DFT results

[r2SCAN+rVV10] Tl3Nd2NpS6 (space group C2/m): a-axis electron effective mass = 0.69 m_e, electron effective mass along [010] = 0.73 m_e, electron effective mass perpendicular to the ab plane = 6.4 m_e
[r2SCAN] ReErBaN4 (space group P21/m): electron effective mass along [010] = 0.98 m_e, effective mass of electrons at an angle of 3° to the crystallographic c axis = 1.9 m_e, conduction-band effective mass 3° off the bc-plane normal = 5.5 m_e
[r2SCAN] Nd2(SO4)3 (space group C2/c): electron effective mass along [010] = 1.1 m_e, conduction-band effective mass at 22° from [101] = 4.3 m_e, effective mass of electrons at an angle of 24° to the crystallographic c axis = 8.4 m_e
[r2SCAN] KAuS2O8 (space group P-1): electron effective mass in a direction tilted 31 degrees from the a axis = 6.7 m_e, conduction-band effective mass at 6° from [11−1] = 22 m_e
[r2SCAN] SrPaB2O6 (space group R-3): ab-plane effective electron mass = 1.7 m_e, electron effective mass along the c axis = 2.1 m_e
[r2SCAN+U] Mn5SnO8 (space group C2): conduction-band effective mass 16° off the bc-plane normal = 0.39 m_e, effective mass of electrons at an angle of 16° to the crystallographic c axis = 0.41 m_e, electron effective mass along [010] = 0.42 m_e
[r2SCAN+rVV10] MgLiFrS2 (space group I-4m2): ab-plane effective electron mass = 0.47 m_e, electron effective mass along the c axis = 0.39 m_e
[r2SCAN+rVV10] Bi3InBa3 (space group P63/m): ab-plane effective electron mass = 0.34 m_e, electron effective mass along the c axis = 0.48 m_e
[r2SCAN+U] AgCoSe2O8 (space group C2/m): electron effective mass along [010] = 1.2 m_e, a-axis electron effective mass = 1.8 m_e, electron effective mass perpendicular to the ab plane = 6.5 m_e
[r2SCAN] CdY2PbO6 (space group R3): ab-plane effective electron mass = 0.51 m_e, electron effective mass along the c axis = 0.44 m_e
[r2SCAN] Ir2S3 (space group Pbcn): a-axis electron effective mass = 0.82 m_e, electron effective mass along the c axis = 0.88 m_e, electron effective mass along [010] = 1.8 m_e
[r2SCAN+rVV10] KCeAgSe3 (space group P21/m): electron effective mass along [010] = 34 m_e
[r2SCAN] GaCoSe3 (space group Pnma): electron effective mass along [010] = 1.5 m_e, electron effective mass along the c axis = 1.5 m_e, a-axis electron effective mass = 2.0 m_e
[r2SCAN] BaBON (space group P21/c): electron effective mass along [010] = 0.67 m_e, a-axis electron effective mass = 0.72 m_e, electron effective mass perpendicular to the ab plane = 1.8 m_e
[r2SCAN+rVV10] K2Na2CeS4 (space group C2/m): electron effective mass along [010] = 12 m_e
[r2SCAN] Li5Cu3O6 (space group P1): conduction-band effective mass at 8° from [1−11] = 0.65 m_e, conduction-band effective mass at 19° from [1−1−1] = 5.1 m_e, conduction-band effective mass at 20° from [11−1] = 13 m_e
[r2SCAN+rVV10] CdSrCs2Sb2 (space group Pmc21): a-axis electron effective mass = 0.15 m_e, electron effective mass along the c axis = 0.46 m_e, electron effective mass along [010] = 0.67 m_e
[r2SCAN+rVV10] RuCdRbBr6 (space group C2): conduction-band effective mass at 28° from [101] = 17 m_e, conduction-band effective mass at 16° from [10−1] = 23 m_e
[r2SCAN] Ga4PbSrO8 (space group Imm2): electron effective mass along [010] = 0.81 m_e, electron effective mass along the c axis = 1.1 m_e, a-axis electron effective mass = 1.6 m_e
[r2SCAN] InYLa2O6 (space group P21/c): electron effective mass me* at 15° from the (001) normal = 0.66 m_e, effective electron mass m*e (⊥ to that direction) = 0.63 m_e
[r2SCAN+U] 4H-MnBaO2: electron effective mass along [010] = 0.72 m_e, a-axis electron effective mass = 0.73 m_e, electron effective mass along the c axis = 0.79 m_e
[r2SCAN+rVV10] SiTeCl (space group C2/m): electron effective mass along [010] = 0.32 m_e, electron effective mass along the c axis = 0.45 m_e, conduction-band effective mass along the bc-plane normal = 14 m_e
[r2SCAN+U] Na2CoPO4F (space group Pbcn): a-axis electron effective mass = 34 m_e
[r2SCAN] Pb2O3 (space group Pnma): a-axis electron effective mass = 1.6 m_e, electron effective mass along the c axis = 2.2 m_e, electron effective mass along [010] = 2.6 m_e